| crystal | symmetry | method | result |
|---|---|---|---|
| L12 Ni3Ge | Pm-3m | PBEsol | cell volume V 43.80 Å³; number of atoms in the cell 4 |
| tetragonal BaAg3Ge | I4mm | HSE06 | unit-cell volume 244.1 Å³; number of atoms in the cell 10; volume per atom 24.41 Å³ |
| monoclinic Ca2Cu3Si2 | C2/m | r2SCAN | cell volume 247.2 Å³; number of atoms in the cell 14 |
| kesterite Cu2ZnGeTe4 | - | r2SCAN+rVV10 | unit cell volume 428.0 Å³; number of atoms in the cell 16 |